Simulation summary

Pb4S3Se (space group Pm-3m) / BLYP / unit cell volume 237.9 Å³ / number of atoms in the cell 8
Na2O (space group P6_3/mmc) / PBE+D4 / volume of the conventional unit cell 80.47 Å³ / number of formula units Z 2 / volume per atom 13.41 Å³
AlAsS (space group P2_13) / r2SCAN+rVV10 / cell volume 217.4 Å³ / number of atoms in the cell 12
BaGe2Pd4Si2Y (space group P4/mmm) / r2SCAN / volume of the conventional unit cell 194.7 Å³ / number of formula units Z 1